First-principles data

Within HSE06 + SOC, conduction electrons in In2 N2 Sr1 (space group P6₃/mmc) is found to have a thermoelectric power at 900 K and a carrier density of 1e+18 cm⁻³ of -387 μV/K, a thermoelectric power at 900 K and a carrier density of 1e+19 cm⁻³ of -200 μV/K and a thermoelectric power at 900 K and a carrier density of 1e+20 cm⁻³ of -64 μV/K.
Within r2SCAN, Zr4AuZnC2 (space group P-6m2) is found to have a heat of formation of -0.67 eV per atom.
Within r2SCAN+rVV10, Cd1 Mg3 Te4 (331) (space group P4̄3m) is found to have a surface energy γ of 0.54 J m⁻².
Within r2SCAN+U, Ba2 F1 Fe1 O3 (102) (space group P4/nmm) (a half layer of O termination above Fe, a half layer of Ba, O, a half layer of O and F) is found to have an on-site magnetic moment μ of the outermost Fe atoms of 3.63 μB.